PET-OMat-S (machine-learned potential) run on tetragonal TiSnPbSrO6 (I-4, no. 82) finished: conventional cell volume = 262.3 Å³, number of atoms in the cell = 20, volume per atom = 13.11 Å³
PET-OMat-S (machine-learned potential) run on tetragonal Ag3AuHf2 (P4mm, no. 99) finished: unit-cell volume = 112.5 Å³, number of atoms in the cell = 6
PBE+D3 run on cubic SnIn3 (Fm-3m, no. 225) finished: unit-cell volume = 437.1 Å³, number of formula units Z = 4
PBEsol run on Mg2Ga3AlO8 (R-3m) finished: conventional cell volume (hexagonal axes, 42 atoms) = 429.2 Å³